Calculations on SnSiO4 in I4_1/amd with PBEsol yield an elastic-constant Debye temperature T_D of 614.8 K.
Calculations on lithium aluminide in Fd-3m (on the lattice of LiZn) with PBEsol yield an elastic-constant Debye temperature T_D of 665.8 K.
With PBEsol, we obtain for MgZn2Te3 in I-4m2 an elastic-constant Debye temperature T_D of 206.4 K.
With PBEsol, we obtain for cubic lutetium dihydride an elastic-constant Debye temperature T_D of 396.0 K. Measurements on it find a Debye temperature of 361 K.
Calculations on TiTaC2 in R-3m with PBEsol yield an elastic-constant Debye temperature T_D of 707.3 K.
With PBEsol, we obtain for WMoCSi in P3m1 an elastic-constant Debye temperature T_D of 569.2 K.
With PBEsol, we obtain for wurtzite zinc sulphide in P6_3mc (at 5 GPa) an elastic-constant Debye temperature T_D of 344.9 K. In the lab, ZnS (zincblende, F-43m) at ambient pressure shows a Debye temperature of 300 K (300 K).
With revPBE+D3(BJ), we obtain for zinc silicon nitride in R3m an elastic-constant Debye temperature T_D of 666.4 K.
With PBEsol, we obtain for GaBAs2 in P-4m2 (-2.4% biaxial strain in the (001) plane) an elastic-constant Debye temperature T_D of 450.3 K.
With PBEsol, we obtain for calcium metatantalate in P-31m an elastic-constant Debye temperature T_D of 386.9 K.
With r²SCAN, we obtain for vanadium diboride in P6/mmm (on the lattice of TaB2) an elastic-constant Debye temperature T_D of 902.4 K. In experiments on unstrained VB2 (P6/mmm), the Debye temperature is 810 K (calorimetric, low temperature, acoustic modes only convention, low-temperature heat capacity).
With PBEsol, we obtain for Li8SeO3 in Pm-3m an elastic-constant Debye temperature T_D of 578.9 K.
With PBE, we obtain for α-hafnium an elastic-constant Debye temperature T_D of 243.3 K. In experiments on Hf (P63/mmc), the Debye temperature is 252 K (low-temperature value).
Calculations on anatase titanium dioxide (at 5 GPa) with PBEsol yield an elastic-constant Debye temperature T_D of 578.2 K. When TiO2 (rutile, P42/mnm) at ambient pressure is measured, the Debye temperature is 784.4 K (298 K, from elastic constants, Hill average of single-crystal elastic constants, ultrasonic pulse).
Calculations on monoclinic zirconium dioxide in P2_1/c (at 3 GPa) with PBEsol yield an elastic-constant Debye temperature T_D of 584.1 K.